First-principles data

## NbMnAl (space group Imma)
r²SCAN results
EFG tensor eigenvalue V<sub>zz</sub> for Nb: -0.70 ×10²¹ V/m²
η<sub>Q</sub>(Nb): 0.19
size of the Nb NMR quadrupolar coupling C<sub>Q</sub>: 5.38 MHz
highest Nb NQR frequency: 0.894 MHz
EFG tensor eigenvalue V<sub>zz</sub> for Mn: 1.54 ×10²¹ V/m²
η<sub>Q</sub>(Mn): 0.24

## monoclinic SrTi(PO₄)₂ (space group C2/c)
r²SCAN results
EFG tensor eigenvalue V<sub>zz</sub> for Sr: -3.41 ×10²¹ V/m²
η<sub>Q</sub>(Sr): 0.59
size of the Sr NMR quadrupolar coupling C<sub>Q</sub>: 25.1 MHz
highest Sr NQR frequency: 4.07 MHz
EFG tensor eigenvalue V<sub>zz</sub> for Ti: -5.12 ×10²¹ V/m²
η<sub>Q</sub>(Ti): 0.09

## Ni<sub>5</sub>Mg<sub>2</sub>B<sub>2</sub>As (space group P4/mbm)
r²SCAN results
EFG tensor eigenvalue V<sub>zz</sub> for Mg: 1.47 ×10²¹ V/m²
η<sub>Q</sub>(Mg): 0.11
size of the Mg NMR quadrupolar coupling C<sub>Q</sub>: 7.06 MHz
highest Mg NQR frequency: 2.11 MHz
EFG tensor eigenvalue V<sub>zz</sub> for B: -0.52 ×10²¹ V/m²
η<sub>Q</sub>(B): 0.43

## SrMgBr<sub>4</sub> (strontium magnesium bromide) (space group P2/m)
r²SCAN+rVV10 results
EFG tensor eigenvalue V<sub>zz</sub> for Sr: -4.12 ×10²¹ V/m²
η<sub>Q</sub>(Sr): 0.40
size of the Sr NMR quadrupolar coupling C<sub>Q</sub>: 30.4 MHz
highest Sr NQR frequency: 5.00 MHz
EFG tensor eigenvalue V<sub>zz</sub> for Mg: 0.40 ×10²¹ V/m²
η<sub>Q</sub>(Mg): 0.11

## intermetallic CaAu<sub>2</sub>ZnGa (space group I-4m2)
r²SCAN results
EFG tensor eigenvalue V<sub>zz</sub> for Ca: 2.43 ×10²¹ V/m²
η<sub>Q</sub>(Ca): 0.00
size of the Ca NMR quadrupolar coupling C<sub>Q</sub>: 2.39 MHz
highest Ca NQR frequency: 0.513 MHz
EFG tensor eigenvalue V<sub>zz</sub> for Zn: -0.71 ×10²¹ V/m²
η<sub>Q</sub>(Zn): 0.00

## intermetallic Ti<sub>4</sub>Co<sub>5</sub>In (space group P4/mmm)
r²SCAN results
EFG tensor eigenvalue V<sub>zz</sub> for In: -7.95 ×10²¹ V/m²
η<sub>Q</sub>(In): 0.00
size of the In NMR quadrupolar coupling C<sub>Q</sub>: 148 MHz
highest In NQR frequency: 24.7 MHz

## SrLa2Pd2 (space group P4/mbm)
r²SCAN results
EFG tensor eigenvalue V<sub>zz</sub> for Sr: 2.98 ×10²¹ V/m²
η<sub>Q</sub>(Sr): 0.00
size of the Sr NMR quadrupolar coupling C<sub>Q</sub>: 22.0 MHz
highest Sr NQR frequency: 3.66 MHz
EFG tensor eigenvalue V<sub>zz</sub> for La: 8.64 ×10²¹ V/m²
η<sub>Q</sub>(La): 0.23

## CsRaVSe<sub>4</sub> (cesium radium vanadium selenide) (space group P2<sub>1</sub>/m)
r²SCAN+rVV10 results
EFG tensor eigenvalue V<sub>zz</sub> for Cs: -2.98 ×10²¹ V/m²
η<sub>Q</sub>(Cs): 0.85
size of the Cs NMR quadrupolar coupling C<sub>Q</sub>: 0.247 MHz
highest Cs NQR frequency: 0.049 MHz
EFG tensor eigenvalue V<sub>zz</sub> for Ra: 13.3 ×10²¹ V/m²
η<sub>Q</sub>(Ra): 0.79

## intermetallic Sc<sub>3</sub>Ag<sub>2</sub>Ga<sub>4</sub> (space group C2/m)
r²SCAN results
EFG tensor eigenvalue V<sub>zz</sub> for Ag: 13.0 ×10²¹ V/m²
η<sub>Q</sub>(Ag): 0.03

## Sr<sub>4</sub>Li<sub>2</sub>Si<sub>4</sub>ON<sub>8</sub> (space group P4/mnc)
r²SCAN results
EFG tensor eigenvalue V<sub>zz</sub> for Li: -0.131 ×10²¹ V/m²
η<sub>Q</sub>(Li): 0.00
size of the Li NMR quadrupolar coupling C<sub>Q</sub>: 0.127 MHz
highest Li NQR frequency: 0.063 MHz
EFG tensor eigenvalue V<sub>zz</sub> for Sr: -5.25 ×10²¹ V/m²
η<sub>Q</sub>(Sr): 0.73

## TlGeICl<sub>2</sub> (space group Cm)
r²SCAN+rVV10 results
EFG tensor eigenvalue V<sub>zz</sub> for I: 37.0 ×10²¹ V/m²
η<sub>Q</sub>(I): 0.02
size of the I NMR quadrupolar coupling C<sub>Q</sub>: 616 MHz
highest I NQR frequency: 185 MHz
EFG tensor eigenvalue V<sub>zz</sub> for Cl: 12.7 ×10²¹ V/m²
η<sub>Q</sub>(Cl): 0.14

## Na<sub>2</sub>AgPaSe<sub>4</sub> (sodium silver protactinium selenide) (space group P2/m)
r²SCAN+rVV10 results
EFG tensor eigenvalue V<sub>zz</sub> for Ag: 1.92 ×10²¹ V/m²
η<sub>Q</sub>(Ag): 0.48